| Formula | Symmetry | Theory | Result |
|---|---|---|---|
| Ni3In2Sn | P6/mmm | DFT (PBEsol) | unit cell volume (Z = 1) 100.4 Å³ |
| FeNi4Zn3 | P4/mmm | DFT (r2SCAN) | unit cell volume (8 atoms) 92.32 Å³ |
| NaCu3SSe | P3m1 | DFT (r2SCAN) | unit cell volume 130.2 Å³; number of atoms in the cell 6 |
| AlB3P3As | Pm | SG4 | unit cell volume 112.0 Å³; number of formula units Z 1 |
| Li2Fe3N3 | Cm | DFT (r2SCAN) | unit cell volume 159.0 Å³; number of formula units Z 2 |
| Hf4Bi5Sb3 | Fmm2 | OFR2 | unit cell volume (Z = 4) 1212 Å³ |
| barium zinc tungstate (Ba2ZnWO6) | R-3m | DFT (r2SCAN) | unit cell volume (hexagonal axes, Z = 6) 835.2 Å³ |
| LiZnAsS4 | I-4 | DFT (r2SCAN) | unit cell volume (Z = 2) 312.5 Å³; volume per atom 22.32 Å³ |
| Rb2KHfOF5 | I4mm | DFT (r2SCAN) | unit cell volume 379.2 Å³; number of formula units Z 2 |
| Ag2HOCl | P4mm | rVV10 | unit cell volume (Z = 1) 77.93 Å³; volume per atom 15.59 Å³ |
| ZnGaSbTe | R3m | r2SCAN+rVV10 | unit cell volume (hexagonal axes, Z = 3) 340.1 Å³ |
| YScO3 | R32 | r2SCAN+D3(BJ)-ATM | unit cell volume (hexagonal axes, 30 atoms) 389.6 Å³ |
| Zr3B2 | P4/mbm | hybrid DFT (HSE06) | unit cell volume (Z = 2) 150.7 Å³ |
| TaW2MoC4 | Pmm2 | SevenNet-0 (machine-learned potential) | unit cell volume 86.90 Å³; number of atoms in the cell 8 |
| PdZr2 | I4/mcm | DFT (PBEsol) | unit cell volume 234.4 Å³; number of atoms in the cell 12 |
| LiPbSn | P63/mmc | DFT (PBEsol) | unit cell volume (6 atoms) 153.6 Å³ |